DFT results

When NaBa2IrO6 (space group Fm-3m) is calculated with r²SCAN, the crystal density is 6.86 g cm⁻³, the energy above the convex hull of competing phases is -59 meV atom⁻¹, the cohesive energy per atom is 4.91 eV per atom and the total DOS at the Fermi energy is 0.59 per eV per atom. When triclinic NiTeSe5 (space group P1, triclinic) is calculated with r2SCAN+rVV10, the crystal density is 5.69 g cm⁻³, the energy above the convex hull of competing phases is 48 meV atom⁻¹ and the cohesive energy per atom is 3.10 eV per atom. When orthorhombic Fe2Pd7 (space group Fmmm, orthorhombic) (spins antiparallel between neighbouring (110) planes) is calculated with GGA-PBEsol, the crystal density is 11.26 g cm⁻³ and the average nearest-neighbor distance is 2.631 Å. When a-HfO2–La2O3–Ta2O5 (63 mol% HfO2, 26.7 mol% La2O3, 10.3 mol% Ta2O5) is calculated with r2SCAN+rVV10 (remark: a learned potential made the glass), the volumetric mass density is 7.91 g cm⁻³. We ran r2SCAN+U on CuMnTeO6 (space group Pc) and found that its crystal density is 6.10 g cm⁻³ and its energy above the convex hull of competing phases is 11 meV atom⁻¹. We ran r²SCAN on trigonal CaIn3Ge4 (space group P3m1, trigonal) and found that its crystal density is 5.59 g cm⁻³, its energy above the convex hull of competing phases is 34 meV atom⁻¹, its cohesive energy per atom is 3.30 eV per atom and its total DOS at the Fermi energy is 0.19 per eV per atom. We ran r2SCAN+rVV10 on a-SnO2-In2O3 (molar ratio 77.3:22.7) (remark: a learned potential made the glass) and found that its mass per unit volume is 6.738 g cm⁻³, its modulus of elasticity in tension is 125.644 GPa, its avg. CN of cations is 5.874, its bond length (mean) is 2.103 Å and its formation energy is -1.770 eV per atom. Measurements on SnO (P4/nmm) find a density of 6.45 g/cm³ (given as specific gravity) and a cohesive energy of 837.1 kJ/mol, or 4.338 eV per atom (atomisation enthalpy at 298 K). We ran r2SCAN+rVV10 on orthorhombic SnO (space group Pmn21, orthorhombic) and found that its crystal density is 5.88 g cm⁻³, its energy above the convex hull of competing phases is 130 meV atom⁻¹ and its cohesive energy per atom is 4.49 eV per atom. When a-SiO2–Al2O3–B2O3 (76.5 mol% SiO2, 19.1 mol% Al2O3, 4.3 mol% B2O3) is calculated with r2SCAN+rVV10 (remark: a learned potential made the glass), the volumetric mass density is 2.29 g cm⁻³. We ran r²SCAN on Be6AsP3 (space group I41md) and found that its crystal density is 2.71 g cm⁻³, its energy above the convex hull of competing phases is 5 meV atom⁻¹ and its cohesive energy per atom is 3.87 eV per atom. In experiments on Re3B (Cmcm), the density is 19.355 g/cm³ (X-ray). We ran r²SCAN on rhombohedral Re3B (space group R-3c, rhombohedral) and found that its crystal density is 18.44 g cm⁻³, its energy above the convex hull of competing phases is 236 meV atom⁻¹, its cohesive energy per atom is 7.19 eV per atom and its total DOS at the Fermi energy is 0.56 per eV per atom. We ran r²SCAN on NaInSn2P4 (space group I-4) and found that its crystal density is 3.92 g cm⁻³, its energy above the convex hull of competing phases is 103 meV atom⁻¹ and its cohesive energy per atom is 3.12 eV per atom. We ran r2SCAN+rVV10 on tetragonal CdZnTe2 (space group P-4m2, tetragonal) and found that its crystal density is 5.76 g cm⁻³ and its cohesive energy per atom is 2.52 eV per atom. When tetragonal Pd5CdP (space group P4/mmm, tetragonal) is calculated with r²SCAN, the crystal density is 10.34 g cm⁻³, the energy above the convex hull of competing phases is -32 meV atom⁻¹, the cohesive energy per atom is 4.05 eV per atom and the total DOS at the Fermi energy is 0.30 per eV per atom. When trigonal FeCoAl (space group P3m1, trigonal) is calculated with r²SCAN, the crystal density is 6.75 g cm⁻³, the energy above the convex hull of competing phases is 81 meV atom⁻¹, the cohesive energy per atom is 4.62 eV per atom and the total DOS at the Fermi energy is 0.58 per eV per atom. We ran r²SCAN on rhombohedral MgSc3CrZr3N8 (space group R-3m, rhombohedral) and found that its crystal density is 5.50 g cm⁻³, its cohesive energy per atom is 6.36 eV per atom and its total DOS at the Fermi energy is 0.155 per eV per atom. We ran GGA-PBEsol on orthorhombic V4WB2P2 (space group Cmce, orthorhombic) and found that its crystal density is 7.63 g cm⁻³, its energy above the convex hull of competing phases is 130 meV atom⁻¹ and its total DOS at the Fermi energy is 0.72 per eV per atom. We ran r2SCAN+rVV10 on orthorhombic CH (space group Pnma, orthorhombic) and found that its crystal density is 1.27 g cm⁻³, its cohesive energy per atom is 5.00 eV per atom and its total DOS at the Fermi energy is 0.049 per eV per atom. We ran r²SCAN on rhombohedral Ba3Sc4O9 (space group R-3m, rhombohedral) and found that its crystal density is 5.30 g cm⁻³, its energy above the convex hull of competing phases is -14 meV atom⁻¹ and its cohesive energy per atom is 6.51 eV per atom. We ran r²SCAN on orthorhombic V2OsB2 (space group Cmmm, orthorhombic) (without spin polarization) and found that its crystal density is 10.43 g cm⁻³, its cohesive energy per atom is 6.58 eV per atom and its total DOS at the Fermi energy is 0.485 per eV per atom. We ran LDA on hexagonal Zr5Sn3 (space group P63/mcm, hexagonal) and found that its crystal density is 7.82 g cm⁻³, its energy above the convex hull of competing phases is -19 meV atom⁻¹ and its total DOS at the Fermi energy is 0.50 per eV per atom. When rhombohedral CoAlO3 (space group R-3, rhombohedral) is calculated with r2SCAN+U, the crystal density is 5.21 g cm⁻³ and the energy above the convex hull of competing phases is 48 meV atom⁻¹. When a-HfO2–Ta2O5 (78.8 mol% HfO2, 21.2 mol% Ta2O5) is calculated with r2SCAN+rVV10 (remark: a learned potential made the glass), the volumetric mass density is 9.00 g cm⁻³. We ran r²SCAN on trigonal Mg3HgZn4Se8 (space group P3m1, trigonal) and found that its crystal density is 4.866 g cm⁻³, its average nearest-neighbor distance is 2.496 Å, its lattice constant a is 4.119 Å, its cell length c is 27.10 Å and its mean bond length between the Se site and its 4 nearest neighbours is 2.530 Å. We ran r²SCAN on monoclinic Sc7Ni3P3S5 (space group Pm, monoclinic) and found that its crystal density is 3.98 g cm⁻³, its energy above the convex hull of competing phases is 18 meV atom⁻¹, its cohesive energy per atom is 5.44 eV per atom and its total DOS at the Fermi energy is 0.34 per eV per atom. We ran r2SCAN+rVV10 on a-SiO2–La2O3 (86.4 mol% SiO2, 13.6 mol% La2O3) (remark: a learned potential made the glass) and found that its mass per unit volume is 3.350 g cm⁻³, its modulus of elasticity in tension is 64.7 GPa, its avg. CN of cations is 4.59, its bond length (mean) is 1.919 Å and its formation energy is -3.16 eV per atom. We ran r²SCAN on tetragonal Ti2Ni2PdPtAl2 (space group P-4m2, tetragonal) and found that its crystal density is 8.51 g cm⁻³. We ran r2SCAN+U on monoclinic VP2O7 (space group C2/c, monoclinic) and found that its crystal density is 3.09 g cm⁻³ and its energy above the convex hull of competing phases is 20 meV atom⁻¹. We ran r2SCAN+rVV10 on tetragonal SrCaScO3Cl (space group P4/nmm, tetragonal) and found that its crystal density is 3.79 g cm⁻³ and its cohesive energy per atom is 5.96 eV per atom. We ran vdW-DF3-opt2 on orthorhombic Bi8Te (space group Pnma, orthorhombic) and found that its crystal density is 9.44 g cm⁻³ and its total DOS at the Fermi energy is 0.22 per eV per atom. When trigonal Pt2In2Sn (space group P-3m1, trigonal) is calculated with r²SCAN, the crystal density is 11.97 g cm⁻³, the average nearest-neighbor distance is 2.734 Å, the lattice constant a is 4.558 Å, the cell length c is 5.695 Å and the mean bond length between the Pt site and its 11 nearest neighbours is 2.952 Å. We ran r2SCAN+rVV10 on tetragonal AgZnGaTe3 (space group I-42d, tetragonal) and found that its crystal density is 5.88 g cm⁻³, its energy above the convex hull of competing phases is 10 meV atom⁻¹ and its cohesive energy per atom is 2.94 eV per atom.